First-principles data

With SevenNet-l3i5 (machine-learned potential), we obtain for V₄Ga₂BC in Pm a V/N of 12 Å3/atom. With HSE06 + SOC, we obtain for free holes in BaAg₂SiTe₃S in Cm a thermopower at 600 K for a doping level of 1e+18 cm⁻³ of 476 μV/K, a thermopower at 600 K for a doping level of 1e+19 cm⁻³ of 281 μV/K, a thermopower at 600 K for a doping level of 1e+20 cm⁻³ of 117 μV/K and a thermopower at 600 K for a doping level of 1e+21 cm⁻³ of 65 μV/K. With r2SCAN+U+rVV10, we obtain for CrTiCl6 in C2/c a NN Cr–Cl separation of 2.35 angstrom and a NN Ti–Cl separation of 2.42 angstrom. Calculations on C₂₀H₂₀Cl₂CoN₄O₁₀ in P1̄ with r2SCAN+rVV10 shifted to the HSE06 gap yield a refractive index at 589 nm for light polarized at 26° to a of 1.51, a n(589 nm) at 38° from the b axis of 1.82 and a n (λ = 589 nm, E at 39° to c) of 1.86. With r²SCAN, we obtain for Sc2PtSe in Cmcm a density of states at the Fermi level with spin-orbit coupling of 0.54 per eV per atom. Calculations on MgV₈O₂₀ in Pm with HSE06 yield a computed band gap in one spin channel of 3.03 eV. Calculations on the N_O defect in SrSnV₂O₈ in C2/c (8f (0.23, 0.23, 0.21)) with r2SCAN with HSE06 band edges (remark: further charges may be stable) yield an emission bandwidth at 300 K for electron capture by a center of charge 0 of 0.66 eV. With r2SCAN+U shifted to the HSE06 gap, we obtain for CrTi₂V₃(PO₄)₆ in P1 a refractive index n (λ → ∞) of 1.79, a high-frequency dielectric constant of 3.20, an index of refraction n for 589 nm light of 1.83, a birefringence Δn at long wavelengths of 0.086, a birefringence value (Δn) at λ = 589 nm of 0.091 and an Abbe coefficient of 25. With r2SCAN+rVV10 with HSE06 band edges, we obtain for O on F's site in Ca2BiF in P21/c (remark: further charges may be stable) an unpaired-electron count n_unp at a net charge of 0 of 1 and an unpaired-electron count n_unp at a net charge of -1 of 0.00. Calculations on C₄H₅N₃S in P1̄ with r2SCAN+rVV10 yield an electron density-of-states effective mass of 3.1 m0, an effective density of states for electrons at T = 300 K of 1.3e+20 per cm³, an energy distance from the lowest conduction band to the next of 0.23 eV, an effective mass of a hole (m*h) of 5.5 m0, a density-of-states mass md* for holes of 9.1 m0 and a VB effective density of states at 300 K of 6.9e+20 per cm³. With r²SCAN, we obtain for Sc₄CoRh₂ in R3̄m an orbital-resolved DOS at EF for Sc 3d (eV⁻¹ per Sc atom) of 0.58, an orbital-resolved DOS at EF for Co 3d (eV⁻¹ per Co atom) of 0.44 and an orbital-resolved DOS at EF for Rh 4d (eV⁻¹ per Rh atom) of 0.13. With r²SCAN, we obtain for Rh₂InSn in P4/mmm a reflectance at 450 nm of 48 %, a reflectance at 550 nm of 51 %, a reflectance at 633 nm of 49 % and a reflectance at 650 nm of 48 %.